Na3CrBr6 in P-31c | DFT-PBEsol (remark: another spin order may be lower) | net moment per formula unit: 3.0 μB
MnFe₂Ga₃O₉ in Cmcm, orthorhombic | PBE+U | total magnetic moment: 0.00 μB/formula unit
HfZr₂Ru₂Pd₂ in I4/mmm, tetragonal | DFT-r2SCAN | magnetic moment per formula unit: 0.00 μB
EuScO₃ in Pnma, orthorhombic | DFT-r2SCAN | total spin moment: 6.0 μB per formula unit